DFT results

YScTeSe (R3m) by HSE06 → calculated band-gap energy (incl. SOC) 0.00 eV
BiInSn2Te4 (I-4m2) by HSE06 → calculated band-gap energy (incl. SOC) 0.00 eV